Simulation summary

TiRuSi (I4mm) / TM / volume of the unit cell 82.43 Å³ / number of formula units Z 2 / volume per atom 13.74 Å³